Calculated properties

r2SCAN + SOC predicts that free holes in Hf2SeS3 [P-3m1, trigonal] (remark: The undoped crystal's own electrons and holes change the coefficient by 10 μV/K or more up to 10¹⁸ per cm³ at 900 K, and the second set's often at heavier doping and lower temperature too. Those values hang on the gap, and on giving electrons and holes the same relaxation time. r2SCAN usually makes a gap too narrow. HSE06 gives these bands a gap of 1.44 eV) has a Seebeck coefficient at 600 K and a carrier concentration of 1e+18 cm⁻³ of 655 uV/K, a Seebeck coefficient at 600 K and a carrier concentration of 1e+19 cm⁻³ of 457 uV/K, a Seebeck coefficient at 600 K and a carrier concentration of 1e+20 cm⁻³ of 261 uV/K and a Seebeck coefficient at 600 K and a carrier concentration of 1e+21 cm⁻³ of 89 uV/K.